DFT results

r2SCAN+U predicts that NiMgSi2O6 (space group C2/c, monoclinic) has a total spin moment of 0.00 μB/formula unit.
HSE06+D3 predicts that alpha-Mn3O4 (remark: D3 may have made this false; in its own antiferromagnetic order) has a net moment of 0.00 μB/formula unit.
HSEsol gives AgNaTe (space group P4/nmm, tetragonal) a net magnetic moment of 0.00 μB/formula unit.
r2SCAN meta-GGA predicts that Al4GeO18As4 (space group P1, triclinic) has a magnetic moment of 0.00 μB per formula unit.
r2SCAN meta-GGA predicts that CdRhNi2N (space group P4/mmm, tetragonal) has a magnetic moment per formula unit of 0.00 μB.
r2SCAN meta-GGA predicts that CaNiC (space group P42/mmc) has a magnetic moment of 0.00 μB per formula unit.
r2SCAN+rVV10 gives NpI5 (space group P-1, triclinic) a magnetic moment of 0.00 μB per formula unit.
r2SCAN meta-GGA predicts that Tl2Pt3Sr (space group P6/mmm, hexagonal) has a net moment per formula unit of 0.00 μB.
r2SCAN meta-GGA gives HfSc3N (space group P3m1, trigonal) a magnetic moment of 0.00 μB/formula unit.
DFT (PBEsol) predicts that MgIrSn (space group F-43m) has a net magnetic moment of 0.00 μB/formula unit.
r2SCAN meta-GGA predicts that Ga3AgSc2 (space group Fmmm, orthorhombic) has a magnetic moment per formula unit of 0.00 μB.
r2SCAN+rVV10 gives CsAsSe2 (space group P21/c, monoclinic) a net magnetic moment of 0.00 μB per formula unit.
rev-vdW-DF2 predicts that Sn3Te4 (space group R-3m) has a magnetic moment of 0.00 μB per formula unit.
r2SCAN+rVV10 gives NbON (space group I41md, tetragonal) a total spin moment of 0.00 μB per formula unit.
r2SCAN+rVV10 predicts that Cu4Te3Se (space group Pmm2, orthorhombic) has a magnetic moment of 0.00 μB per formula unit.
r2SCAN meta-GGA predicts that Ca2Ir3O8 (space group C2/m) has a net magnetisation of 0.00 μB per formula unit.